First-principles data

With r²SCAN with HSE06 band edges, we obtain for Mg_Y in Y2S3 (No. 62) (site 4c at 0.01 0.25 0.19, in the growth that favours it most) a formation energy (charge +1, Fermi level at VBM) of 0.93 eV, a formation energy (charge 0, Fermi level at VBM) of 1.38 eV and a formation energy (charge -1, Fermi level at VBM) of 1.83 eV. With r²SCAN with HSE06 band edges, we obtain for Zr_Ba in cubic BaZrO3 (No. 221) (in the growth that favours it most) (remark: further charges may be stable) a formation energy (charge +2, Fermi level at VBM) of -5.38 eV. With r²SCAN with HSE06 band edges, we obtain for Sr_i in SrAlF5 (No. 14) (in the growth that favours it most) (remark: further charges may be stable) a formation energy (charge +2, Fermi level at VBM) of -10.68 eV, a formation energy (charge +1, Fermi level at VBM) of -2.29 eV and a formation energy (charge 0, Fermi level at VBM) of 6.93 eV. With r²SCAN+rVV10 with HSE06 band edges, we obtain for v_P in In2AsP (No. 115) (in the growth that favours it most) (remark: further charges may be stable) a formation energy (charge +3, Fermi level at VBM) of 1.37 eV, a formation energy (charge +2, Fermi level at VBM) of 1.54 eV, a formation energy (charge +1, Fermi level at VBM) of 1.30 eV, a formation energy (charge 0, Fermi level at VBM) of 2.10 eV, a formation energy (charge -1, Fermi level at VBM) of 2.71 eV and a formation energy (charge -2, Fermi level at VBM) of 4.12 eV. With r²SCAN with HSE06 band edges, we obtain for Be_Si in chalcopyrite BeSiAs2 (No. 122) (in the growth that favours it most) (remark: further charges may be stable) a formation energy (charge 0, Fermi level at VBM) of 1.18 eV, a formation energy (charge -1, Fermi level at VBM) of 1.42 eV and a formation energy (charge -2, Fermi level at VBM) of 1.94 eV. With r²SCAN with HSE06 band edges, we obtain for Zr_Tm in RbTmO2 (No. 166) (in the growth that favours it most) (remark: further charges may be stable) a formation energy (charge +1, Fermi level at VBM) of -3.35 eV and a formation energy (charge 0, Fermi level at VBM) of 1.17 eV. Calculations on N_P in γ-MnP4 (site 4a at 0.29 0.06 0.52, in the growth that favours it most) with r²SCAN with HSE06 band edges yield a formation energy (charge 0, Fermi level at VBM) of 2.13 eV and a formation energy (charge -2, Fermi level at VBM) of 5.28 eV. With r²SCAN with HSE06 band edges, we obtain for Na_Ba in witherite (BaCO3) (in the growth that favours it most) (remark: further charges may be stable) a formation energy (charge -1, Fermi level at VBM) of 2.76 eV. With r²SCAN with HSE06 band edges, we obtain for interstitial Ni in monoclinic ZrO2 (P21/c) (in the growth that favours it most) (remark: further charges may be stable) a formation energy (charge +4, Fermi level at VBM) of -4.00 eV, a formation energy (charge +3, Fermi level at VBM) of -4.53 eV, a formation energy (charge +2, Fermi level at VBM) of -3.74 eV, a formation energy (charge +1, Fermi level at VBM) of -0.94 eV and a formation energy (charge 0, Fermi level at VBM) of 2.89 eV. Calculations on N_S in Ag2SnTeS2 (No. 44) (in the growth that favours it most) with r²SCAN+rVV10 with HSE06 band edges yield a formation energy (charge +1, Fermi level at VBM) of 3.74 eV, a formation energy (charge 0, Fermi level at VBM) of 3.49 eV and a formation energy (charge -1, Fermi level at VBM) of 4.03 eV. With r²SCAN with HSE06 band edges, we obtain for v_Te in LaAgOTe (No. 129) (in the growth that favours it most) a formation energy (charge +2, Fermi level at VBM) of 1.05 eV, a formation energy (charge +1, Fermi level at VBM) of 1.56 eV, a formation energy (charge 0, Fermi level at VBM) of 1.86 eV and a formation energy (charge -1, Fermi level at VBM) of 3.63 eV. Calculations on S_O in beta-Mg2P2O7 (No. 12) (site 8j at 0.23 0.15 0.22, in the growth that favours it most) with r²SCAN with HSE06 band edges (remark: further charges may be stable) yield a formation energy (charge +2, Fermi level at VBM) of -2.04 eV, a formation energy (charge +1, Fermi level at VBM) of -0.64 eV and a formation energy (charge 0, Fermi level at VBM) of 1.10 eV. With r²SCAN with HSE06 band edges, we obtain for Mg_Cu in luzonite Cu3AsS4 (site 2a at 0 0 0, in the growth that favours it most) (remark: further charges may be stable) a formation energy (charge +1, Fermi level at VBM) of 0.38 eV. With r²SCAN+rVV10 with HSE06 band edges, we obtain for Br on Se's site in Tl3VSe4 (I-43m) (in the growth that favours it most) a formation energy (charge +1, Fermi level at VBM) of -0.51 eV and a formation energy (charge 0, Fermi level at VBM) of 0.89 eV. Calculations on As_S in Rb2S2 (No. 189) (site 4h at 1/3 2/3 0.18, in the growth that favours it most) with r²SCAN+rVV10 with HSE06 band edges yield a formation energy (charge +1, Fermi level at VBM) of 1.57 eV, a formation energy (charge 0, Fermi level at VBM) of 2.24 eV and a formation energy (charge -1, Fermi level at VBM) of 4.29 eV. Calculations on Sr_In in brownmillerite-type Sr2In2O5 (site 4b at 0.25 0.56 0.03, in the growth that favours it most) with r²SCAN with HSE06 band edges (remark: further charges may be stable) yield a formation energy (charge +1, Fermi level at VBM) of 2.04 eV, a formation energy (charge 0, Fermi level at VBM) of 1.26 eV and a formation energy (charge -1, Fermi level at VBM) of 1.90 eV.